First-principles data

Within HSE06 with spin–orbit coupling, p-type conduction in α-lithium nitridovanadate is found to have a thermopower S with 1e+18 carriers/cm³ at room temperature of 522 μV/K, a thermopower S with 1e+19 carriers/cm³ at room temperature of 325 μV/K, a thermopower S with 1e+20 carriers/cm³ at room temperature of 146 μV/K and a thermopower S with 1e+21 carriers/cm³ at room temperature of 39 μV/K.
Within r2SCAN with spin–orbit coupling, electron carriers in N2 Sr1 Zr1 (R-3m) (remark: The undoped crystal's own electrons and holes change the coefficient by 10 μV/K or more up to 10¹⁸ per cm³ at 600 K and up to 10¹⁹ at 900 K, and the second set's often at heavier doping and lower temperature too. Those values hang on the gap, and on giving electrons and holes the same relaxation time. r2SCAN usually makes a gap too narrow. HSE06 gives these bands a gap of 1.15 eV) is found to have a thermopower S with 1e+18 carriers/cm³ at room temperature of -461 μV/K, a thermopower S with 1e+19 carriers/cm³ at room temperature of -267 μV/K, a thermopower S with 1e+20 carriers/cm³ at room temperature of -102 μV/K and a thermopower S with 1e+21 carriers/cm³ at room temperature of -26 μV/K.
Within r2SCAN with spin–orbit coupling, electrons in tetragonal CsPb2Cl5 (I4/mcm) is found to have a thermopower S with 1e+18 carriers/cm³ at room temperature of -552 μV/K, a thermopower S with 1e+19 carriers/cm³ at room temperature of -354 μV/K, a thermopower S with 1e+20 carriers/cm³ at room temperature of -164 μV/K and a thermopower S with 1e+21 carriers/cm³ at room temperature of -63 μV/K.
Electron carriers in Hg1 Mg1 Te2 (Pmn2_1) was studied in r2SCAN with spin–orbit coupling, where its thermopower S with 1e+18 carriers/cm³ at room temperature equals -217 μV/K, its thermopower S with 1e+19 carriers/cm³ at room temperature equals -75 μV/K and its thermopower S with 1e+20 carriers/cm³ at room temperature equals -23 μV/K.
Within HSE06 with spin–orbit coupling, p-type conduction in C10H16Ag2I4N4 (P-1) is found to have a thermopower S with 1e+18 carriers/cm³ at room temperature of 614 μV/K, a thermopower S with 1e+19 carriers/cm³ at room temperature of 416 μV/K, a thermopower S with 1e+20 carriers/cm³ at room temperature of 219 μV/K and a thermopower S with 1e+21 carriers/cm³ at room temperature of 48 μV/K.
Electron carriers in Ho2O2S (holmium oxysulfide) (P-3m1) was studied in r2SCAN with spin–orbit coupling, where its thermopower S with 1e+18 carriers/cm³ at room temperature equals -498 μV/K, its thermopower S with 1e+19 carriers/cm³ at room temperature equals -302 μV/K, its thermopower S with 1e+20 carriers/cm³ at room temperature equals -127 μV/K and its thermopower S with 1e+21 carriers/cm³ at room temperature equals -39 μV/K.
P-type conduction in Mg1 P4 Si2 Zn1 (I-4) was studied in r2SCAN with spin–orbit coupling, where its thermopower S with 1e+18 carriers/cm³ at room temperature equals 475 μV/K, its thermopower S with 1e+19 carriers/cm³ at room temperature equals 295 μV/K, its thermopower S with 1e+20 carriers/cm³ at room temperature equals 166 μV/K and its thermopower S with 1e+21 carriers/cm³ at room temperature equals 75 μV/K.
Electron carriers in β-vanadium pentoxide (P2_1/m) was studied in HSE06 with spin–orbit coupling, where its thermopower S with 1e+18 carriers/cm³ at room temperature equals -589 μV/K, its thermopower S with 1e+19 carriers/cm³ at room temperature equals -391 μV/K, its thermopower S with 1e+20 carriers/cm³ at room temperature equals -195 μV/K and its thermopower S with 1e+21 carriers/cm³ at room temperature equals -62 μV/K.
Electron carriers in Er1 Li1 S2 (R-3m) was studied in HSE06 hybrid DFT, where its thermopower S with 1e+18 carriers/cm³ at room temperature equals -509 μV/K, its thermopower S with 1e+19 carriers/cm³ at room temperature equals -313 μV/K, its thermopower S with 1e+20 carriers/cm³ at room temperature equals -135 μV/K and its thermopower S with 1e+21 carriers/cm³ at room temperature equals -35 μV/K.
Electron carriers in orthorhombic zirconium(IV) nitride was studied in r2SCAN with spin–orbit coupling, where its thermopower S with 1e+18 carriers/cm³ at room temperature equals -651 μV/K, its thermopower S with 1e+19 carriers/cm³ at room temperature equals -453 μV/K, its thermopower S with 1e+20 carriers/cm³ at room temperature equals -256 μV/K and its thermopower S with 1e+21 carriers/cm³ at room temperature equals -66 μV/K.
Within r2SCAN with spin–orbit coupling, p-type conduction in CsSCN (cesium thiocyanate) (Pnma) is found to have a thermopower S with 1e+18 carriers/cm³ at room temperature of 778 μV/K, a thermopower S with 1e+19 carriers/cm³ at room temperature of 579 μV/K, a thermopower S with 1e+20 carriers/cm³ at room temperature of 381 μV/K and a thermopower S with 1e+21 carriers/cm³ at room temperature of 181 μV/K.
P-type conduction in Cu1 La1 S1 Te1 (P2_1/c) was studied in HSE06 with spin–orbit coupling, where its thermopower S with 1e+18 carriers/cm³ at room temperature equals 374 μV/K, its thermopower S with 1e+19 carriers/cm³ at room temperature equals 192 μV/K, its thermopower S with 1e+20 carriers/cm³ at room temperature equals 86 μV/K and its thermopower S with 1e+21 carriers/cm³ at room temperature equals 30 μV/K.
Within r2SCAN with spin–orbit coupling, electrons in BaCa6V4O17 (R-3m) (remark: The electrons are so heavy that they may hop rather than move in bands, which the calculation assumes) is found to have a thermopower S with 1e+18 carriers/cm³ at room temperature of -822 μV/K, a thermopower S with 1e+19 carriers/cm³ at room temperature of -624 μV/K, a thermopower S with 1e+20 carriers/cm³ at room temperature of -425 μV/K and a thermopower S with 1e+21 carriers/cm³ at room temperature of -224 μV/K.
P-type conduction in smithsonite (zinc carbonate) (R-3c) was studied in HSE06 with spin–orbit coupling, where its thermopower S with 1e+18 carriers/cm³ at room temperature equals 724 μV/K, its thermopower S with 1e+19 carriers/cm³ at room temperature equals 526 μV/K, its thermopower S with 1e+20 carriers/cm³ at room temperature equals 330 μV/K and its thermopower S with 1e+21 carriers/cm³ at room temperature equals 152 μV/K.
Within r2SCAN with spin–orbit coupling, p-type conduction in delafossite CuRhO2 (remark: The undoped crystal's own electrons and holes change the coefficient by 10 μV/K or more up to 10¹⁹ per cm³ at 900 K, and the second set's often at heavier doping and lower temperature too. Those values, of which some even have their sign reversed, hang on the gap, and on giving electrons and holes the same relaxation time. r2SCAN usually makes a gap too narrow. HSE06 gives these bands a gap of 2.26 eV) is found to have a thermopower S with 1e+18 carriers/cm³ at room temperature of 741 μV/K, a thermopower S with 1e+19 carriers/cm³ at room temperature of 543 μV/K, a thermopower S with 1e+20 carriers/cm³ at room temperature of 344 μV/K and a thermopower S with 1e+21 carriers/cm³ at room temperature of 150 μV/K.
Within r2SCAN with spin–orbit coupling, electron carriers in CaAl2Si2-type BaMg2As2 is found to have a thermopower S with 1e+18 carriers/cm³ at room temperature of -525 μV/K, a thermopower S with 1e+19 carriers/cm³ at room temperature of -329 μV/K, a thermopower S with 1e+20 carriers/cm³ at room temperature of -148 μV/K and a thermopower S with 1e+21 carriers/cm³ at room temperature of -41 μV/K.